First-principles data

MgGa₂GeO₆ (C2/c) by r²SCAN → conduction-band density-of-states effective mass 0.35 mₑ, electron effective density of states (Nc) at 300 K 5.2e+18 per cm³, spacing of the two lowest CBs 2.48 eV, hole eff. mass 9.0 mₑ, density-of-states mass md* for holes 11 mₑ, effective density of states at the valence band edge at 300 K 9e+20 per cm³
Gd₅V₂O₁₂ (C2) by r2SCAN+U → conduction-band density-of-states effective mass 6.9 mₑ, electron effective density of states (Nc) at 300 K 4.5e+20 per cm³, energy distance to the next-lowest conduction band with the same spin orientation 0.01 eV, energy separation to the opposite-spin conduction band minimum 0.10 eV, hole eff. mass 3.4 mₑ, density-of-states mass md* for holes 3.9 mₑ
K₃CuCl₅ (Ibam) by r2SCAN+rVV10 → conduction-band density-of-states effective mass 13 mₑ, electron effective density of states (Nc) at 300 K 1.1e+21 per cm³, energy distance to the next-lowest conduction band with the same spin orientation 0.00 eV, energy separation to the opposite-spin conduction band minimum 4.35 eV, hole eff. mass 3.9 mₑ, density-of-states mass md* for holes 4.2 mₑ
TlInSnCl₆ (P312) by r2SCAN+rVV10 → conduction-band density-of-states effective mass 1.5 mₑ, electron effective density of states (Nc) at 300 K 4.5e+19 per cm³, spacing of the two lowest CBs 1.16 eV, hole eff. mass 4.7 mₑ, density-of-states mass md* for holes 4.1 mₑ, effective density of states at the valence band edge at 300 K 2.1e+20 per cm³